Computed values

With r²SCAN+U, we obtain for NaFe2Rh3O8 (P4332) (temperature: 300, grain: 50) a Γ_4ph/Γ_total of heat-carrying phonons at 300 K (r2SCAN+U, BTE) of 2.9 %, a Λ50 (r2SCAN+U phonon BTE, 300 K) of 269.2 nm and a fraction of bulk lattice thermal conductivity retained at a grain size of 50 nm (300 K, r2SCAN+U) of 24 %.
Calculations on CuHg3O4 (P-4) (temperature: 300) with r²SCAN+U yield a Γ_4ph/Γ_total of heat-carrying phonons at 300 K (r2SCAN+U, BTE) of 13.0 % and a Λ50 (r2SCAN+U phonon BTE, 300 K) of 12.4 nm.